Formula, Space group, Case, Method, Remark, Surface energy [J/m2]
cubic VBaO3 (210) surface, -, -, DFT (r2SCAN), perhaps lowered by a distortion, 0.7
TaN, P-62m, "(10-10) surface, 16.5 Å film", DFT (r2SCAN), -, 2.9
BaSrPdAg, F-43m, "(110) surface, 8.1 Å film", DFT (PBEsol), -, 0.5
calcium silver nitride (Ca2AgN), No. 63, "(001) facet, 4.9 Å thick film", DFT (PBEsol), -, 0.7
Li3YIn4, Im-3m, (110) surface, r2SCAN+rVV10, -, 0.8
Y-Co-Al-Sn compound Y3CoAl3Sn2, No. 189, "(10-10) facet, 12.4 Å thick film", hybrid DFT (HSE06), doubtful: it includes the strain energy of another functional's geometry, 1.1
Zr-Ag compound Zr4Ag, No. 139, "(001) facet, 10.6 Å thick film", HISS, doubtful: it includes the strain energy of another functional's geometry, 1.3
sodium samarium telluride (NaSmTe2), No. 166, (10-14) facet, r2SCAN+rVV10, -, 0.5
Fe-Zn-Ga compound Fe4ZnGa, No. 12, "(100) facet, 10.5 Å thick film", hybrid DFT (HSE06), doubtful: it includes the strain energy of another functional's geometry, 2.0
FeMoN2, P63/mmc, "(0001) surface, ending in half a plane of Fe over N", DFT (r2SCAN), -, 2.2
Pt7OsRu8Sc15Si (11-1) surface, No. 8, -, DFT (PBEsol), -, 2.1
SrSmAl3O7, Cmm2, (111) surface, DFT (r2SCAN), may be polar, 1.4
TlMn2Cl6, P-31m, (10-13) surface, r2SCAN+U+rVV10, perhaps lowered by a distortion, 0.3
bismuth oxytelluride (Bi2O2Te), No. 139, "(101) facet, top layer half a plane of Te, then O", DFT (r2SCAN), -, 0.5
holmium nitride (Ho3N2), No. 164, (0001) facet, DFT (r2SCAN), -, 1.2
tin monoxide (SnO), No. 31, "(010) facet, top layer Sn, then O", r2SCAN+rVV10, -, 0.2